## Li2CaGeO4 (space group I-42m), Mg on Li's site, in the growth that favours it most
r2SCAN with HSE06 band edges results
defect formation energy of the +1 charge state for EF at the valence band edge: -2.83 eV
defect formation energy of the -1 charge state for EF at the valence band edge: 7.86 eV

## Pd2PtAl6 (space group Immm)
r²SCAN results
net magnetization: 0.00 Bohr magnetons per atom

## orthorhombic Ba4Ti3O10 (space group Fmm2), H in an interstitial position
HSE06 results
(+/-) level relative to the valence band maximum: 3.27 eV
(+/-) level's depth below the conduction band minimum: 0.57 eV

## tetragonal MnIr5Al4 (space group P4/mmm)
r²SCAN results
electric field gradient Vzz at Mn: 1.17 ×10²¹ V/m²
EFG asymmetry parameter η at the Mn site: 0.00
unsigned quadrupole coupling constant (QCC) of Mn: 9.37 MHz
frequency of the uppermost Mn NQR line: 2.81 MHz

## tetragonal Ce2FePt3Si4 (space group P-4m2)
r²SCAN results
N(EF) including spin-orbit coupling: 0.59 per eV per atom

## Ba2EuNbO6 (space group C2/c), at 300 K
r²SCAN results
a-axis lattice thermal conductivity of a single 100 nm grain: 1.3 W/(m·K)
lattice contribution to the thermal conductivity along b within one grain of size 100 nm: 1.4 W/(m·K)
κL along c in a single 100 nm grain: 1.3 W/(m·K)

## KNa(O2)2 (space group P2/c)
r²SCAN results
unsigned quadrupole coupling constant (QCC) of Na: 1.45 MHz
frequency of the uppermost Na NQR line: 0.744 MHz

## monoclinic Al4GeO8 (space group C2/m), Cr-for-Al substitution, Wyck. 4i, x/a = 0.46, y/b = 0, z/c = 0.29
HSE06 results
(2+/+) level relative to the valence band maximum: 0.22 eV
(2+/+) level's depth below the conduction band minimum: 5.73 eV
(+/0) level relative to the valence band maximum: 2.38 eV
(+/0) level's depth below the conduction band minimum: 3.57 eV
(0/-) level relative to the valence band maximum: 4.28 eV
(0/-) level's depth below the conduction band minimum: 1.66 eV

## orthorhombic TiCoPtAl (space group Pmma), under uniaxial strain of +1.5% in the [010] direction
GGA-PBEsol results
atomic volume: 13.6 Å3/atom

## triclinic Tb4CoFeAlCrO12 (space group P-1), temperature: 300
r2SCAN+rVV10 results
proportion of heat-carrying phonon scattering due to four-phonon interactions in an r2SCAN BTE calculation at room temperature: 4.7 %
mean free path above which phonons carry half of the heat at room temperature (Boltzmann transport, r²SCAN): 77.7 nm

## tetragonal LiCuMgSiS4 (space group I-4), Ni-for-Cu substitution
r2SCAN, against HSE06's band edges results
donor level below the CBM: 2.49 eV
acceptor level above the VBM: 2.74 eV
trap depth of the deepest defect level, relative to the nearest band edge: 1.22 eV
E_peak of the acceptor emission: 2.18 eV
classical capture barrier height in the configuration coordinate diagram: 3.84 eV

## tetragonal La2IrPt3Si4 (space group P-4m2)
r²SCAN results
enthalpy of formation: -1.17 eV/atom

## amorphous Ge63Nb29Ti8 oxide
r2SCAN+rVV10 results
remark: a learned potential made the glass; the cells have voids
Cahill-Pohl minimum thermal conductivity at room temperature: 0.73 W/(m·K)
high-temperature limit of the Cahill-Pohl minimum thermal conductivity: 0.78 W/(m·K)
longitudinal sound velocity vl: 4.07 km/s
transverse speed of sound: 2.32 km/s

## normal spinel magnesium aluminium oxide, native O interstitial
HSE06 results
(+/0) level relative to the valence band maximum: 1.10 eV
(+/0) level's depth below the conduction band minimum: 6.08 eV
(0/-) level relative to the valence band maximum: 4.32 eV
(0/-) level's depth below the conduction band minimum: 2.85 eV
(-/2-) level relative to the valence band maximum: 4.39 eV
(-/2-) level's depth below the conduction band minimum: 2.78 eV

## trigonal ordered Sn0.25Si0.75 (space group P3m1), at a pressure of 1 GPa
AM05 results
atomic volume: 23.1 Å3/atom

## monoclinic SrAgPb2Cl8 (space group P2/m)
r2SCAN+rVV10 results
mean energy of the filled chlorine 3p states measured from the Fermi level: -2.22 eV

## cubic SiGe(110) deposited on tetragonal BaTiO3(110)
r2SCAN+rVV10 results
work of separation W_sep: 1.76 J/m^2
closest atomic contact across the interface: 1.69 Å
dipole potential step across the interface: 1.53 eV

## rhombohedral Tl3MnO6 (space group R-3)
r²SCAN results
average Bader charge of Tl: 1.54 e
average Bader charge of Mn: 1.90 e
average Bader charge of O: -1.09 e

## MgCdSi2As4 (space group I-4), Li on Mg's site, in the growth that favours it most
r2SCAN with HSE06 band edges results
formation energy ΔEf with the Fermi level at the center of the bandgap: 0.15 eV

## tetragonal Rh2NbGa (space group I4/mmm)
r²SCAN results
E_form of the lowest-energy stoichiometric antisite pair: 1.70 eV

## hexagonal TiWNi6 (space group P-6m2)
r²SCAN results
N(EF) including spin-orbit coupling: 0.41 per eV per atom
binding energy per atom relative to free atoms (SOC included): 5.20 eV/atom

## HgCdTe2 (space group Pmn21)
r2SCAN+rVV10 results
F_vib(50 K): 14 meV/atom
F_vib(100 K): 3 meV/atom
F_vib(200 K): -33 meV/atom
F_vib(298 K): -82 meV/atom
F_vib(600 K): -274 meV/atom
F_vib(1000 K): -589 meV/atom

## orthorhombic Ir4Au2B3 (space group Amm2)
r²SCAN results
R(450 nm): 49 %
R(550 nm): 50 %
R(633 nm): 49 %
R(650 nm): 50 %

## cubic ZrIr3(110) deposited on cubic Gd2O3(110)
r2SCAN+rVV10 results
closest atomic contact across the interface: 2.02 Å
dipole potential step across the interface: 2.47 eV

## orthorhombic TiTa2Mo (space group Immm)
r²SCAN results
modulus of rigidity: 73.3 GPa
Young's modulus E: 194 GPa
Poisson's ratio σ: 0.33
density: 12.3 g/cm3
incompressibility K: 186 GPa
universal elastic anisotropy (AU): 0.18

## monoclinic SnSe3 (space group P2_1/m)
HSE06 + SOC results
Seebeck coefficient along the most conductive principal axis at room temperature without doping: -5 μV K⁻¹
S (undoped, second-best conducting axis, 300 K): 32 μV K⁻¹
S (undoped, second-best conducting axis, 600 K): 57 μV K⁻¹
S (undoped, second-best conducting axis, 900 K): 69 μV K⁻¹

## monoclinic Ta2O5(111)/monoclinic ScNbO4(010) heterojunction
r2SCAN+rVV10 with HSE06 band edges results
valence band offset of Ta2O5 with respect to ScNbO4: 0.23 eV
conduction band offset of Ta2O5 with respect to ScNbO4: -0.22 eV

## Ge2SeS (space group Pmc21), neutral Ge vacancy, site 2a at 0 0.11 0, Ge-rich
r2SCAN+rVV10 results
defect formation energy: 1.41 eV

## orthorhombic elemental chlorine (space group Cmce)
PBEsol+D3 results
calculated minimum direct energy gap: 2.183 eV

## tetragonal YTeF (space group P4/nmm)
r²SCAN results
average volume of yttrium atoms by Bader partitioning: 14.5 Å3
average volume of tellurium atoms by Bader partitioning: 42.4 Å3
average volume of fluorine atoms by Bader partitioning: 12.4 Å3

## orthorhombic CrAl (space group Cmcm)
LDA results
DOS near EF (about ±0.2 eV): 1.199 states/eV per atom
mean carrier speed at the Fermi energy: 1.863 10⁵ m/s
largest single-site spin moment (m_max): 0.001 Bohr magnetons
degree of spin polarisation around EF: 11.63 %

## trigonal Ge3S4Te2 (space group P3m1)
r2SCAN+D3(BJ) results
calculated energy band gap: 0.00 eV